At the DFT-r2SCAN level, Ba1 Fe1 O6 Te1 in No. 149 shows a volume of the conventional unit cell of 133.7 Å³, a number of formula units Z of 1 and a volume per atom of 14.86 Å³.

According to SevenNet-l3i5 (machine-learned potential), Cu1 O2 Sc1 in No. 12 has a volume of the conventional unit cell of 104.3 Å³ and a number of formula units Z of 2.

At the Stillinger-Weber (force field) level, Hg3 Se5 Te1 Zn3 in No. 156 shows a volume of the conventional unit cell of 312.6 Å³, a number of atoms in the cell of 12 and a volume per atom of 26.05 Å³.

According to DFT-PBEsol, Ag5 Al1 in No. 65 has a volume of the conventional unit cell of 196.5 Å³, a number of atoms in the cell of 12 and a volume per atom of 16.37 Å³.

According to GFN1-xTB (tight binding), BeTe (beryllium telluride) in No. 216 has a volume of the conventional unit cell of 171.3 Å³ and a number of atoms in the cell of 8.

At the DFT-PBE level, Ba1 Ca15 Sr2 in No. 12 shows a volume of the conventional unit cell of 1602 Å³, a number of atoms in the cell of 36 and a volume per atom of 44.49 Å³.

According to rigid-ion Morse (force field), magnesium metagermanate ilmenite has a volume of the conventional unit cell (hexagonal axes, 30 atoms) of 297.8 Å³.

At the DFT-r2SCAN level, ZrTaN3 in Ibca shows a volume of the conventional unit cell of 983.2 Å³, a number of formula units Z of 16 and a volume per atom of 12.29 Å³.

According to DFT-HSE06, Ge1 Mn4 Si1 Ta2 in No. 123 (remark: doubtful: it relaxed to a cell whose proportions differ from the given one's by over 8%) has a volume of the conventional unit cell of 126.5 Å³ and a number of atoms in the cell of 8.

According to DFT-r2SCAN, As2 Hf1 Te2 Ti1 in No. 44 has a volume of the conventional unit cell (12 atoms) of 257.0 Å³ and a volume per atom of 21.42 Å³.

According to CHGNet 0.3.0 (machine-learned potential), Ag3 B1 Ga2 O12 Zn6 in No. 23 has a volume of the conventional unit cell of 592.2 Å³ and a number of atoms in the cell of 48.

At the DFT-PBEsol level, Rb3Nb2AsSe11 in Cc shows a volume of the conventional unit cell of 1960 Å³ and a number of formula units Z of 4.

At the SevenNet-0+D3(BJ) (machine-learned potential) level, C7 Ge1 Si6 in No. 160 shows a volume of the conventional unit cell (hexagonal axes, 42 atoms) of 441.8 Å³ and a volume per atom of 10.52 Å³.

According to DFT-HSE06, Al3 Sb3 Se2 Zn2 in No. 160 has a volume of the conventional unit cell (hexagonal axes) of 813.6 Å³, a number of formula units Z of 3 and a volume per atom of 27.12 Å³.

According to r2SCAN+rVV10, Ag1 Ca1 Se2 Te1 Y1 in No. 63 has a volume of the conventional unit cell of 633.8 Å³ and a number of formula units Z of 4.

At the MACE-MPA-0 (machine-learned potential) level, Co5 V1 in No. 65 shows a volume of the conventional unit cell (12 atoms) of 131.7 Å³.

At the PBE+U level, Hg1 O10 V4 in No. 12 shows a volume of the conventional unit cell (60 atoms) of 837.6 Å³ and a volume per atom of 13.96 Å³.

According to DFT-r2SCAN, Be2 Li1 Pt1 in No. 216 has a volume of the conventional unit cell (16 atoms) of 168.3 Å³.

At the DFT-PBEsol level, N1 Nb1 Ta1 in No. 129 shows a volume of the conventional unit cell (6 atoms) of 77.12 Å³.

At the DFT-r2SCAN level, Ti7Sn4 in R-3m shows a volume of the conventional unit cell (hexagonal axes) of 633.9 Å³ and a number of atoms in the cell of 33.

According to DFT-PBEsol, Se5 Ta1 V1 in No. 107 has a volume of the conventional unit cell (14 atoms) of 506.7 Å³.

At the DFT-PBE level, TiWGe4 in P4/mmm shows a volume of the conventional unit cell of 95.48 Å³ and a number of atoms in the cell of 6.

According to DFT-r2SCAN, NbCoSi in Pnma has a volume of the conventional unit cell (Z = 4) of 158.2 Å³.

At the SevenNet-0 (machine-learned potential) level, Bi6 O8 S1 in No. 148 shows a volume of the conventional unit cell (hexagonal axes) of 849.6 Å³ and a number of formula units Z of 3.

At the PET-OMat-S (machine-learned potential) level, Co5 Fe1 Mn2 in No. 12 shows a volume of the conventional unit cell (Z = 2) of 183.7 Å³.

At the r2SCAN+U level, Sr3MgCoO6 in R-3c shows a volume of the conventional unit cell (hexagonal axes) of 846.8 Å³ and a number of atoms in the cell of 66.

At the DFT-r2SCAN level, alpha-quartz beryllium fluoride shows a volume of the conventional unit cell (Z = 3) of 97.47 Å³.

At the DFT-PBEsol level, Cd2 Hg1 Te4 Zn1 in No. 25 shows a volume of the conventional unit cell of 260.5 Å³, a number of formula units Z of 1 and a volume per atom of 32.56 Å³.

At the BLYP level, Hg3 Pt2 Sr1 in No. 191 shows a volume of the conventional unit cell (Z = 1) of 153.1 Å³.

According to SevenNet-0 (machine-learned potential), La2 Lu1 O9 Y3 in No. 8 has a volume of the conventional unit cell (Z = 2) of 445.2 Å³.

At the MACE-MPA-0+D3(BJ) (machine-learned potential) level, Ga2 In2 Se3 Te1 in No. 6 shows a volume of the conventional unit cell of 226.4 Å³ and a number of atoms in the cell of 8.

At the HSE06+D3 level, Al4 P6 S18 in No. 5 shows a volume of the conventional unit cell (56 atoms) of 1091 Å³ and a volume per atom of 19.48 Å³.